β-Cu2HgI4 [I-42m]
functional: BEEF-vdW
cell volume V: 505.3 Å³
number of atoms in the cell: 14
volume per atom: 36.09 Å³

K2Cd2F7 [Cmmm, no. 65]
functional: DFT-r2SCAN
cell volume V (Z = 2): 352.0 Å³
volume per atom: 16.00 Å³

Ag2Mn2TiSe6 [P-31m]
functional: DFT-r2SCAN
cell volume V (Z = 1): 234.5 Å³
volume per atom: 21.32 Å³

Sn3Si2CGe4 [C2, no. 5]
functional: DFT-r2SCAN
cell volume V (Z = 2): 446.3 Å³

GdIr3Sn2 [P6mm, no. 183]
functional: DFT-r2SCAN
cell volume V (Z = 1): 120.1 Å³

stannite Cu2CdSnSe4 [I-42m]
functional: r2SCAN+rVV10
cell volume V: 387.2 Å³
number of formula units Z: 2
volume per atom: 24.20 Å³

Ba2CaWO6 [C2/m, no. 12]
functional: DFT-r2SCAN
cell volume V: 298.4 Å³
number of atoms in the cell: 20
volume per atom: 14.92 Å³

dioptase (CuSiO3·H2O)
functional: r2SCAN+U
cell volume V (hexagonal axes): 1428 Å³
number of atoms in the cell: 144

Nd2InGa2 [P4/mbm, no. 127]
functional: r2SCAN+rVV10
cell volume V (10 atoms): 245.8 Å³

Ba2Si3 [Cmcm]
functional: DFT-r2SCAN
cell volume V (Z = 4): 548.6 Å³
volume per atom: 27.43 Å³

Zn2AuCu [P4/mmm, no. 123]
functional: DFT-r2SCAN
cell volume V: 56.22 Å³
number of atoms in the cell: 4

CaMg(CO3)2 [P21/c, no. 14]
functional: DFT-r2SCAN
cell volume V: 218.4 Å³
number of atoms in the cell: 20

TaS [P63/mmc, no. 194]
functional: r2SCAN+rVV10
cell volume V: 60.99 Å³
number of atoms in the cell: 4
volume per atom: 15.25 Å³

YLuF6 [Fm-3m]
functional: PET-MAD-S 1.6 (machine-learned potential)
cell volume V: 635.2 Å³
number of atoms in the cell: 32

Cu3AgCd2Si2Te8 [C2, no. 5]
functional: DFT-r2SCAN
cell volume V: 923.1 Å³
number of formula units Z: 2

Zr4TiSiSb2 [I4/mcm, no. 140]
functional: DFT-r2SCAN
cell volume V: 646.4 Å³
number of formula units Z: 4

NbZn2 [I4/mmm, no. 139]
functional: DFT-r2SCAN
cell volume V (6 atoms): 91.00 Å³

CdGa4Bi4S [R3m, no. 160]
functional: r2SCAN+rVV10
cell volume V (hexagonal axes, Z = 3): 907.8 Å³

BaO2 [Immm, no. 71]
functional: PET-OMat-S (machine-learned potential)
cell volume V: 113.9 Å³
number of formula units Z: 2

rock-salt GeSe [Fm-3m]
functional: PET-OMat-S (machine-learned potential)
cell volume V (8 atoms): 182.3 Å³

Eu4MgSe2Te3 [R3m, no. 160]
functional: DFT-PBEsol
cell volume V (hexagonal axes): 865.6 Å³
number of atoms in the cell: 30

RuPd4IrSi3 [Amm2, no. 38]
functional: HISS
cell volume V (Z = 2): 249.0 Å³
volume per atom: 13.83 Å³

Sr6YAl(BO3)6 [R-3]
functional: DFT-r2SCAN
cell volume V (hexagonal axes, Z = 3): 1164 Å³

Al2CrS4 [Imma]
functional: DFT-r2SCAN
cell volume V: 510.4 Å³
number of atoms in the cell: 28